crystal, symmetry, system, method, remark, result
Dy2O2(SO4), C2/c, at 600 K, r2SCAN, -, phonon frequency below which 50% of the heat is carried 79 1/cm; phonon frequency below which 90% of the heat is carried 471 1/cm
triclinic MnZrV₂O₆, P1, -, r²SCAN+U shifted to the HSE06 gap, -, computed onset energy in excess of the band gap E_g 0.03 eV; direct optical absorption onset E_onset at 10 μm⁻¹ 2.69 eV; α_dir(589 nm) 0.00 per μm; η_max of an ideal 0.5 μm thick solar cell (direct transitions only) 12.2 %
orthorhombic MgSn, Pmmn, -, r2SCAN, -, n(Sn 5s) per atom summed over filled states 1.8; occupied Sn 5s band center relative to the Fermi level -7.13 eV; n(Sn 5p) per atom summed over filled states 3.3; occupied Sn 5p band center relative to the Fermi level -2.68 eV
orthorhombic CrNiRh₂, Pmmm, -, r2SCAN, -, CIE 1976 lightness 86; a* coordinate in CIELAB color space 1; CIELAB b* 3; colour coordinate C* (CIELAB) 3
YSn3N4, P63/mmc, -, HSE06, -, volume 14.4 A^3/atom
orthorhombic CdZn₂S₃, Imm2, -, HSE06, -, computed direct gap E_g^dir 2.73 eV; ρ_calc 4.34 g/cc; energy above the convex hull of competing phases 11 meV atom⁻¹
triclinic TlCdFe₂Br₈, P1, -, HSE06, -, computed direct gap E_g^dir 1.75 eV; computed SOC-corrected band gap 1.75 eV
triclinic K₂CaPu₃O₁₂, P-1, -, r²SCAN+U, -, average QTAIM atomic volume of K 21.3 Å3; average QTAIM atomic volume of Ca 12.1 Å3; average QTAIM atomic volume of Pu 13.7 Å3; average QTAIM atomic volume of O 15.7 Å3
monoclinic Ag₅ScF₈, C2, positive charge carriers (holes), HSE06 + SOC, "The holes are so heavy that they may hop rather than move in bands, which the calculation assumes", absolute Seebeck coefficient S(T = 300 K) at doping level N = 1e+18 cm⁻³ 751 uV/K; absolute Seebeck coefficient S(T = 300 K) at doping level N = 1e+19 cm⁻³ 552 uV/K; absolute Seebeck coefficient S(T = 300 K) at doping level N = 1e+20 cm⁻³ 355 uV/K; absolute Seebeck coefficient S(T = 300 K) at doping level N = 1e+21 cm⁻³ 161 uV/K
monoclinic MgCd₂Te₃, Cc, -, r²SCAN and r²SCAN+rVV10, signs depend on the cell's orientation, Pockels coefficient r33 5.15 pm/V; Pockels coefficient r21 3.57 pm/V; Pockels coefficient r62 3.50 pm/V; Pockels coefficient r11 -3.40 pm/V; Pockels coefficient r23 -2.50 pm/V; Pockels coefficient r42 -2.46 pm/V
monoclinic C₁₀H₁₃N₅O₄, P2₁, -, HSE06, -, computed direct gap E_g^dir 4.75 eV; computed SOC-corrected band gap 4.73 eV
CrHf4N5, R-3m, -, "r²SCAN, from the optical spectrum", -, Drude plasma energy ħω_p 6.77 eV
ScZr2Rh, Immm, -, r2SCAN, -, "optical dielectric constant (real part, 633 nm) -3.3; imaginary part of the dielectric constant at a wavelength of 633 nm 24"
cubic Ba₂ScRhO₆, Fm-3m, -, r2SCAN, -, unscreened intraband plasma energy 1.72 eV; position of the lowest plasmon resonance 0.82 eV; optical transparency window width ΔE above the plasmon 0.29 eV; solar-weighted absorptance of an optically thick sample 78 %; T_lum (film thickness 10 nm) 81 %; absorptive part ε_2 of the interband dielectric function averaged from 800 to 2500 nm 1.6
orthorhombic Sc₃Fe, Immm, -, r2SCAN, "With all its spins parallel, the crystal lies 36 meV per spin above this order in r2SCAN, which is far more than in the model. So its spins don't follow the model, and none of these values can be relied on", site-averaged Fe spin moment m_s in atom-centred spheres 2.02 μB
monoclinic scandium oxyfluoride, P2₁/c, "(11-1) slab, outermost layer F, subsurface O", r2SCAN, -, surface energy per unit area 0.91 J m-2